Calculated properties

Compound	Space group	Method	Result
VO(HPO4)·2H2O	P21/c	r2SCAN+U+rVV10	elastic constant (C46) 11.9 GPa
VRhIr	Cmcm	DFT (r2SCAN)	elastic constant (C44) 184 GPa; elastic constant (C55) 179 GPa; elastic constant (C66) 146 GPa